Calculated properties

Within r2SCAN, Sc2RuGe2 in P4/mbm, no. 127 is found to have an electric field gradient (EFG) Vzz at scandium nuclei of 0.95 ×10²¹ V/m², a ηQ(Sc) of 0.53, a magnitude of the Sc quadrupole coupling constant of 5.08 MHz, a highest nuclear quadrupole resonance frequency of scandium of 1.06 MHz, an electric field gradient (EFG) Vzz at ruthenium nuclei of 4.45 ×10²¹ V/m² and a ηQ(Ru) of 0.00.